DFT results

[DFT-r2SCAN] hexagonal LuYO3 (space group P63/mmc, No. 194): distance to the convex hull = 75 meV atom⁻¹, cohesive energy of the solid = 7.18 eV per atom, crystallographic density D_x = 7.08 g/cc
[r2SCAN+rVV10] triclinic C10H6F3LiN6 (space group P-1, No. 2): distance to the convex hull = 373 meV atom⁻¹, cohesive energy of the solid = 5.05 eV per atom, crystallographic density D_x = 1.48 g/cc
[r2SCAN+rVV10] C13H14FIN2 (space group P-1): distance to the convex hull = 258 meV atom⁻¹, cohesive energy of the solid = 4.76 eV per atom, crystallographic density D_x = 1.83 g/cc, E_form (SOC) = -0.087 eV per atom
[DFT-r2SCAN] tetragonal Cs2KErF6 (space group I4/m, No. 87) (remark: 4f levels left out): distance to the convex hull = 0.0 meV atom⁻¹, crystallographic density D_x = 4.71 g/cc
[DFT-r2SCAN] tetragonal Y12Al7Ge (space group I4/mcm, No. 140): distance to the convex hull = 0.0 meV atom⁻¹, cohesive energy of the solid = 4.40 eV per atom, crystallographic density D_x = 4.20 g/cc
[DFT-r2SCAN] trigonal NaLiHgO2 (space group P3m1, No. 156): distance to the convex hull = 165 meV atom⁻¹, cohesive energy of the solid = 2.94 eV per atom, crystallographic density D_x = 6.91 g/cc, E_form (SOC) = -1.181 eV per atom
[r2SCAN+rVV10] trigonal CsHgGa2I8 (space group P-3, No. 147): distance to the convex hull = 64 meV atom⁻¹, cohesive energy of the solid = 2.30 eV per atom, crystallographic density D_x = 4.94 g/cc, E_form (SOC) = -0.681 eV per atom
[DFT-r2SCAN] monoclinic Na2Am(CO3)(PO4) (space group P21/m, No. 11): distance to the convex hull = 36 meV atom⁻¹, cohesive energy of the solid = 5.35 eV per atom, crystallographic density D_x = 4.36 g/cc, E_form (SOC) = -2.405 eV per atom
[DFT-r2SCAN] cubic Ba2AlTaO6 (space group Fm-3m, No. 225): distance to the convex hull = 0.0 meV atom⁻¹, cohesive energy of the solid = 6.57 eV per atom, crystallographic density D_x = 7.58 g/cc, E_form (SOC) = -3.297 eV per atom
[r2SCAN+rVV10] orthorhombic RbMnAuTe2 (space group Cmme, No. 67): distance to the convex hull = 20 meV atom⁻¹, cohesive energy of the solid = 3.31 eV per atom, crystallographic density D_x = 6.19 g/cc, E_form (SOC) = -0.670 eV per atom
[r2SCAN+rVV10] orthorhombic DyCo(CN)6·4H2O (space group Cmcm, No. 63) (remark: 4f levels left out): distance to the convex hull = 204 meV atom⁻¹, crystallographic density D_x = 2.48 g/cc
[DFT-r2SCAN] hexagonal Ba7Au3 (space group P63mc, No. 186): distance to the convex hull = 14 meV atom⁻¹, cohesive energy of the solid = 2.95 eV per atom, crystallographic density D_x = 5.74 g/cc, E_form (SOC) = -0.500 eV per atom
[r2SCAN+U] orthorhombic BiCrO4 (space group Cmcm, No. 63): distance to the convex hull = 63 meV atom⁻¹, crystallographic density D_x = 5.95 g/cc, E_form (SOC) = -1.553 eV per atom
[r2SCAN+U+rVV10] Ti3Br7Cl (space group Cm): distance to the convex hull = 10 meV atom⁻¹, crystallographic density D_x = 4.13 g/cc
[r2SCAN+rVV10] RbKAsCl6 (space group P312): distance to the convex hull = 117 meV atom⁻¹, cohesive energy of the solid = 2.79 eV per atom, crystallographic density D_x = 2.32 g/cc
[r2SCAN+U] monoclinic Li4Co5SnO12 (space group C2/m, No. 12): distance to the convex hull = 59 meV atom⁻¹, crystallographic density D_x = 5.15 g/cc, E_form (SOC) = -1.583 eV per atom
[DFT-r2SCAN] SrMgAsH (space group P4/nmm): distance to the convex hull = 10 meV atom⁻¹, cohesive energy of the solid = 3.14 eV per atom, crystallographic density D_x = 3.78 g/cc
[DFT-r2SCAN] rhombohedral Ta3AsP6O24 (space group R3, No. 146): distance to the convex hull = 0.0 meV atom⁻¹, cohesive energy of the solid = 5.91 eV per atom, crystallographic density D_x = 4.08 g/cc, E_form (SOC) = -2.516 eV per atom
[r2SCAN+U+rVV10] CsTi(C2O4)2·5H2O (space group P21/m): distance to the convex hull = 39 meV atom⁻¹, crystallographic density D_x = 2.64 g/cc
[DFT-r2SCAN] NaW2O5(AsO4) (space group P212121): distance to the convex hull = 0.0 meV atom⁻¹, cohesive energy of the solid = 5.55 eV per atom, crystallographic density D_x = 5.71 g/cc, E_form (SOC) = -2.046 eV per atom
[r2SCAN+U] triclinic MgCoP2O7 (space group P-1, No. 2): distance to the convex hull = 1 meV atom⁻¹, crystallographic density D_x = 3.57 g/cc
[DFT-r2SCAN] orthorhombic TlTiF5 (space group Imma, No. 74): distance to the convex hull = 23 meV atom⁻¹, cohesive energy of the solid = 4.82 eV per atom, crystallographic density D_x = 4.78 g/cc, E_form (SOC) = -3.191 eV per atom
[DFT-r2SCAN] trigonal Ba3CaBi2O9 (space group P-3m1, No. 164): distance to the convex hull = 7 meV atom⁻¹, cohesive energy of the solid = 4.79 eV per atom, crystallographic density D_x = 7.09 g/cc, E_form (SOC) = -2.174 eV per atom
[DFT-r2SCAN] tetragonal Sn3O4 (space group P42/mbc, No. 135): distance to the convex hull = 38 meV atom⁻¹, cohesive energy of the solid = 4.59 eV per atom, crystallographic density D_x = 5.96 g/cc, E_form (SOC) = -1.554 eV per atom
[DFT-r2SCAN] orthorhombic Na2Mg2NiH6 (space group Pnma, No. 62): distance to the convex hull = 0.0 meV atom⁻¹, cohesive energy of the solid = 2.51 eV per atom, crystallographic density D_x = 2.09 g/cc
[DFT-r2SCAN] trigonal PdAs2O6 (space group P-31m, No. 162): distance to the convex hull = 0.0 meV atom⁻¹, crystallographic density D_x = 6.15 g/cc
[r2SCAN+rVV10] triclinic CeCl3·7H2O (space group P-1, No. 2): distance to the convex hull = 0.0 meV atom⁻¹, cohesive energy of the solid = 3.80 eV per atom, crystallographic density D_x = 2.37 g/cc [measured: density = 2.244 g/cm³ (X-ray density)]
[r2SCAN+rVV10] C16H18S2 (space group P-1): distance to the convex hull = 117 meV atom⁻¹, cohesive energy of the solid = 4.81 eV per atom, crystallographic density D_x = 1.37 g/cc
[r2SCAN+rVV10] triclinic PbMo2O5(SeO3)2 (space group P-1, No. 2): distance to the convex hull = 3 meV atom⁻¹, cohesive energy of the solid = 4.81 eV per atom, crystallographic density D_x = 5.23 g/cc, E_form (SOC) = -1.542 eV per atom
[r2SCAN+rVV10] tetragonal Cs2KAuO2 (space group P42/mnm, No. 136): distance to the convex hull = 39 meV atom⁻¹, cohesive energy of the solid = 3.15 eV per atom, crystallographic density D_x = 5.63 g/cc, E_form (SOC) = -1.149 eV per atom
[r2SCAN+rVV10] tetragonal Sr3SnTe4 (space group P4/mmm, No. 123): distance to the convex hull = 24 meV atom⁻¹, cohesive energy of the solid = 3.99 eV per atom, crystallographic density D_x = 5.16 g/cc, E_form (SOC) = -1.567 eV per atom
[DFT-r2SCAN] monoclinic Sr2ScTaS6 (space group P21/c, No. 14): distance to the convex hull = 33 meV atom⁻¹, cohesive energy of the solid = 5.25 eV per atom, crystallographic density D_x = 4.35 g/cc, E_form (SOC) = -1.920 eV per atom